Task: estimate the DFT (PBE) result for Fe10LuSi2 [#71].
Answer: cell volume V 323.4 Å³ and number of formula units Z 2

Q: What does HSE06 hybrid DFT give for TaZrMo4 [F-43m]?
A: The cell volume V (Z = 4) is 417.3 Å³ and the volume per atom is 17.39 Å³.

Task: estimate the r2SCAN meta-GGA result for ScB (scandium monoboride) [#63].
Answer: cell volume V (8 atoms) 107.4 Å³

Task: estimate the r2SCAN meta-GGA result for Al3LaRh2 [#191].
Answer: cell volume V (Z = 1) 108.3 Å³

Task: estimate the DFT (PBEsol) result for MnNi [#166].
Answer: cell volume V (hexagonal axes, Z = 6) 123.9 Å³ and volume per atom 10.32 Å³

Q: What does DFT (PBEsol) give for MnS [Fm-3m] (remark: not the ground state)?
A: The cell volume V is 121.3 Å³ and the number of atoms in the cell is 8.

Task: estimate the r2SCAN meta-GGA result for CuSc3 [#62].
Answer: cell volume V (Z = 4) 334.4 Å³

Q: What does DFT-LDA give for Mg2Zn5STe6 [R3m]?
A: The cell volume V (hexagonal axes) is 1136 Å³ and the number of atoms in the cell is 42.